Calculated properties

Q: What does r²SCAN give for FeNbO<sub>4</sub> (I4<sub>1</sub>md)?
A: The cell volume V (Z = 4) is 265.9 Å³ and the volume per atom is 11.08 Å³.

Q: What does PET-OMAD-S (machine-learned potential) give for TaSi<sub>2</sub> (I4/mmm)?
A: The unit cell volume is 86.45 Å³, the number of formula units Z is 2 and the volume per atom is 14.41 Å³.

Q: What does r2SCAN+rVV10 give for TlGeBr<sub>3</sub> (R3m)?
A: The volume of the conventional unit cell (hexagonal axes) is 505.9 Å³, the number of atoms in the cell is 15 and the volume per atom is 33.73 Å³.

Task: estimate the PBE result for PtRu<sub>3</sub>GeSi<sub>3</sub> (Pm).
Answer: cell volume 115.7 Å³, number of atoms in the cell 8 and volume per atom 14.46 Å³

Q: What does r²SCAN give for LuCuO<sub>2</sub> (P6<sub>3</sub>/mmc)?
A: The unit-cell volume is 115.8 Å³ and the number of formula units Z is 2.

Task: estimate the rev-vdW-DF2 result for ZrTa<sub>2</sub>Nb<sub>3</sub> (P4/mmm).
Answer: volume of the unit cell 111.7 Å³ and number of formula units Z 1

Task: estimate the r²SCAN result for Mg4Au3Bi (P4/mmm).
Answer: conventional cell volume (8 atoms) 158.2 Å³

Task: estimate the r²SCAN result for P-phase NaNbO<sub>3</sub>.
Answer: unit cell volume (40 atoms) 474.4 Å³

Task: estimate the r²SCAN result for Fe2NiB (I-4).
Answer: volume of the unit cell 308.9 Å³ and number of atoms in the cell 32

Task: estimate the r²SCAN result for Cu<sub>2</sub>GeTe<sub>2</sub>S (Cc).
Answer: conventional cell volume (Z = 4) 571.0 Å³

Task: estimate the PBEsol result for Cu<sub>2</sub>Ag<sub>3</sub>Al<sub>4</sub> (Fmm2).
Answer: conventional cell volume 536.8 Å³ and number of atoms in the cell 36

Q: What does MACE-MPA-0 (machine-learned potential) give for CrNb<sub>3</sub>N<sub>4</sub> (R-3m)?
A: The volume of the unit cell (hexagonal axes) is 247.4 Å³ and the number of formula units Z is 3.

Q: What does PBE+D3 give for Sb<sub>4</sub>Se<sub>3</sub>SI<sub>4</sub> (Pm)?
A: The cell volume (Z = 1) is 385.3 Å³.

Q: What does MACE-MPA-0 (machine-learned potential) give for Ca3Zn (Pnma)?
A: The cell volume V (Z = 4) is 542.9 Å³.

Q: What does mBEEF give for Ni3CuAl2 (P3m1)?
A: The volume of the unit cell is 70.61 Å³ and the number of formula units Z is 1.

Q: What does r2SCAN+rVV10 give for Cd<sub>2</sub>OF<sub>2</sub> (Ibca)?
A: The unit cell volume is 1180 Å³ and the number of formula units Z is 16.

Q: What does r²SCAN give for MnCoAl<sub>2</sub> (P4/mmm) (remark: doubtful)?
A: The unit cell volume is 50.19 Å³, the number of atoms in the cell is 4 and the volume per atom is 12.55 Å³.

Q: What does MACE-MPA-0 (machine-learned potential) give for Ni9Pt2Mn (P4/mmm)?
A: The unit cell volume (Z = 1) is 143.5 Å³ and the volume per atom is 11.96 Å³.

Q: What does r²SCAN give for CaMgPt<sub>2</sub>Si<sub>2</sub> (P-3m1)?
A: The unit cell volume (6 atoms) is 108.4 Å³.

Task: estimate the PET-OMAD-S+D3(BJ) (machine-learned potential) result for InPSSe<sub>3</sub> (P1).
Answer: cell volume V (6 atoms) 145.8 Å³

Task: estimate the r²SCAN result for Fr5CuO2Te (P4/mmm).
Answer: volume of the conventional unit cell (9 atoms) 362.3 Å³

Task: estimate the SevenNet-0 (machine-learned potential) result for NaCa (P4/mmm).
Answer: volume of the conventional unit cell 80.54 Å³ and number of atoms in the cell 2

Task: estimate the OFR2 result for L10 VPt.
Answer: volume of the conventional unit cell (Z = 1) 27.71 Å³

Task: estimate the rVV10 result for ReVTi2S8 (Imm2).
Answer: volume of the unit cell (Z = 2) 448.8 Å³

Task: estimate the HSE12+SOC result for MoRh<sub>2</sub>Zn (P4/mmm).
Answer: conventional cell volume (4 atoms) 55.03 Å³ and volume per atom 13.76 Å³

Task: estimate the MACE-MPA-0+D3(BJ) (machine-learned potential) result for ScAlN<sub>2</sub> (R-3m).
Answer: cell volume (hexagonal axes) 116.8 Å³ and number of atoms in the cell 12

Task: estimate the PET-OMAD-S (machine-learned potential) result for MgZnTe<sub>2</sub> (R3m).
Answer: cell volume (hexagonal axes, 24 atoms) 733.3 Å³ and volume per atom 30.55 Å³

Q: What does r²SCAN give for MgSnN<sub>2</sub> (R3m)?
A: The unit cell volume (hexagonal axes, 12 atoms) is 168.8 Å³ and the volume per atom is 14.06 Å³.

Q: What does MACE-MPA-0 (machine-learned potential) give for NbCoNi (Cmcm)?
A: The cell volume (Z = 4) is 157.9 Å³.

Q: What does SevenNet-0 (machine-learned potential) give for BaPb<sub>3</sub>Mg<sub>2</sub>F<sub>12</sub> (Amm2)?
A: The volume of the conventional unit cell is 528.6 Å³ and the number of atoms in the cell is 36.

Q: What does r²SCAN give for Mg12Zn3InSe16 (R3m)?
A: The volume of the conventional unit cell (hexagonal axes) is 4977 Å³, the number of formula units Z is 6 and the volume per atom is 25.92 Å³.

Task: estimate the r²SCAN result for PbCl2-type ThS<sub>2</sub>.
Answer: conventional cell volume (Z = 4) 271.9 Å³